DFT results

barium oxide (BaO) [P6_3/mmc, #194] by r2SCAN+rVV10 -> nearest-neighbour bond length d(Ba–O) 2.61 Å
Cd3CaO4 [Cmmm, #65], on the lattice of Sr3CaO4 by DFT (r2SCAN) -> average nearest-neighbour interatomic distance 2.533 Å, average distance from the Cd site to its 6 nearest neighbors 2.543 Å